Calculated properties

Q: What does DFT (PBEsol) give for CaRe2Si2 in I4/mmm, tetragonal?
A: The formation enthalpy is -0.30 eV per atom.

Task: estimate the DFT (PBEsol) result for NaCl-type yttrium monoselenide (ε_biax = +2% in the (001) plane).
Answer: basal-plane ρλ 10.90 10⁻¹⁶ Ω m², (ρλ)_c 10.46 10⁻¹⁶ Ω m², energy relative to the unstrained structure 12.98 meV/atom and direction-averaged in-plane stress σ_ip (positive for tension) 4.202 GPa

Q: What does HSE06 hybrid DFT give for In3GaP3Sb in Pm, monoclinic (remark: doubtful: the step to a band edge, which was taken from another method's bands, may not hold here)?
A: The calculated bandgap is 0.00 eV.

Task: estimate the r2SCAN meta-GGA result for Li2CN2 (lithium cyanamide) in I4/mmm, tetragonal (ε_biax = -3% in the (001) plane).
Answer: average electron effective mass 0.68 m₀

Task: estimate the HSE06+D3(BJ) result for SiGeO4 in I41md, tetragonal.
Answer: calculated bandgap 5.07 eV

Task: estimate the PBEsol with the coupling to phonons result for KIr2As2 in I4/mmm, tetragonal.
Answer: γ 4.30 mJ/(mol K²)

Task: estimate the DFT (PBEsol) result for the (100) surface of TiSiO4 in Cmmm (9.4 Å film).
Answer: average nearest-neighbor distance 1.780 angstrom, film thickness t from the outermost nuclear positions 8.716 angstrom and min. internuclear distance 1.691 angstrom

Q: What does r2SCAN meta-GGA give for LiCaBi in P4/nmm, tetragonal?
A: The V/N is 26.4 Å³/atom.